First-principles data

- Ga4AlBN6 (R3), -1% uniaxial strain along [0001]: DFT-r2SCAN lowest zone-center optical phonon frequency (negative if imaginary) 166.4 cm^-1, orientationally averaged electronic relative permittivity εr,∞ 5.143, long-wavelength index of refraction (isotropic average) 2.268, birefringence Δn (ne − no) 0.047
- ordered Ga₀.₂₅Al₀.₇₅Sb (P-43m): HSE06 with spin–orbit coupling undoped Seebeck coefficient α at 600 K (scattering rate ∝ DOS) -718 uV/K, undoped Seebeck coefficient α at 900 K (scattering rate ∝ DOS) -475 uV/K